When Mo₂Ag₂Cu (space group I4mm) (uniaxially strained by +0.8% along [001]) is calculated with PBEsol (remark: without LO-TO splitting), the top zone-centre optical mode is 225 1/cm.
When KYC₈O₈ (space group P4/mcc) is calculated with r2SCAN, the K_0 is 49 GPa.
We ran HSE06+SOC on p-type transport in MgGeF₆ (space group Fm3̄m) and found that its 900 K Seebeck coefficient when doped to 1e+18 carriers per cubic centimeter is 892 uV/K, its 900 K Seebeck coefficient when doped to 1e+19 carriers per cubic centimeter is 694 uV/K, its 900 K Seebeck coefficient when doped to 1e+20 carriers per cubic centimeter is 495 uV/K and its 900 K Seebeck coefficient when doped to 1e+21 carriers per cubic centimeter is 296 uV/K.
When α-BiFeO₃ (temperature: 300) is calculated with HSE06, the four-phonon scattering rate normalized to the total rate for heat-carrying phonons at 300 K (BTE at the HSE06 level) is 18.0 % and the mean free path above which phonons carry half of the heat at 300 K (Boltzmann transport, HSE06) is 33.2 nm.
We ran MACE-MPA-0 (machine-learned potential) on Ca2TaZrO6 (space group R3) and found that its formation energy is -3.19 eV/atom.
When Oᵢ in Dy₂OS₂ (space group P2₁/c) is calculated with HSE06 (remark: 4f levels left out), the (0/2+) CTL above the VBM is 0.51 eV, the (0/2+) CTL below the CBM is 3.03 eV, the (2-/0) CTL above the VBM is 1.77 eV and the (2-/0) CTL below the CBM is 1.77 eV.
We ran r2SCAN on Sc₂Ti₄Ga₃C₃ (space group C2/c) and found that its plasma energy is 2.78 eV, its √⟨v_F²⟩ is 3.55 ×10⁵ m/s, its figure of merit ρ_0λ is 23.1 ×10⁻¹⁶ Ω m², its minimum unscreened plasma frequency is 1.59 eV, its highest plasma frequency ω_p in any direction is 3.28 eV and its product of bulk resistivity and mean free path (ρ_0λ) along the optimal axis is 16.8 ×10⁻¹⁶ Ω m².
We ran r2SCAN+rVV10 on CH10AlFN2O6P2 (space group Cmcm) and found that its F 2p orbital occupancy per atom is 5.7 and its DOS-weighted average of E − E_VBM over occupied F 2p states is -3.49 eV.